DFT results

Compound, Symmetry, experimental value, Functional, Result
rhombohedral ZnIn2S4, R3m, density = 4.38 g/cm³ ((III)a layered polytype), r2SCAN+rVV10, distance to the convex hull 79 meV atom⁻¹; cohesive energy 3.51 eV atom⁻¹; density ρ 4.42 g/cc
RbAg2TaCl8, P-1, -, r2SCAN+rVV10, distance to the convex hull 82 meV atom⁻¹; cohesive energy 3.57 eV atom⁻¹; density ρ 4.17 g/cc; formation energy per atom including spin-orbit coupling -1.402 eV atom⁻¹